DFT results

| crystal | space group | method | remark | ΔE_f [eV per atom] | experimental value |
|---|---|---|---|---|---|
| Zn2AuInTe4 | I-4 | r²SCAN | - | -0.42 | - |
| Na2SrVO(PO4)2 | Pnma | r2SCAN+U | - | -2.75 | - |
| NaMn3Te6 | P-3m1 | r2SCAN+rVV10 | - | -0.52 | - |
| Li2CoCrS4 | C2/m | r²SCAN | - | -1.07 | - |
| Mg4ZnGa | P4/mmm | HSE | - | -0.05 | - |
| Cs2NaLuAs2 | Ibam | r2SCAN+rVV10 | - | -0.96 | - |
| SrTiN2 | P4/nmm | r²SCAN | - | -1.61 | - |
| BeO | P6222 | r²SCAN | - | -2.53 | BeO (P63mc): formation enthalpy -609.4 kJ/mol (298 K) |
| Hf2ZrN | Cmmm | r²SCAN | - | -1.04 | - |
| ScIrAl | P-62m | r²SCAN | - | -1.00 | - |
| hafnium monosulfide | P63/mmc | r²SCAN | - | -1.54 | - |
| Zr2VCr | R-3m | rev-vdW-DF2 | doubtful: it includes the strain energy of another functional's geometry | 0.22 | - |
| CoNb3S6 | P6322 | r²SCAN | - | -1.20 | - |
| YRhZnGe2 | I-4m2 | r²SCAN | - | -0.70 | - |
| KErCl4 | C2/c | r2SCAN+rVV10 | - | -2.56 | - |
| CrB-type YSi | Cmcm | RPBE | - | -0.83 | formation enthalpy -135 kJ/mol (298 K) |
| Ag2Rh2TiS6 | C2/m | r²SCAN | - | -0.68 | - |
| BiAsS3 | Pmn21 | vdW-DF-cx | doubtful: it includes the strain energy of another functional's geometry | -0.31 | - |
| TaRuNi4 | F-43m | GGA-PBEsol | - | -0.21 | - |
| 4H-silicon carbide | - | r²SCAN | - | -0.30 | formation enthalpy -66.6 kJ/mol (4H) |
| lithium perchlorate | Pnma | PET-MAD (a learned potential that was trained on r2SCAN), at its own relaxed structure and not DFT's | - | -0.64 | formation enthalpy -382.2 kJ/mol (298 K) |
| Rb5O | P4/mbm | optB86b-vdW | - | -0.54 | - |
| Co4MnO8 | P21/c | r²SCAN | - | -1.45 | - |
| Hf4LiCu | Cmmm | GGA-PBEsol | - | -0.01 | - |